First-principles data

Q: What does PBEsol+DMFT give for the Ca-Nb-Ir compound CaNb₂Ir₂ (I4/mmm)?
A: The electronic heat capacity coefficient γ is 7.515 mJ/(mol K²).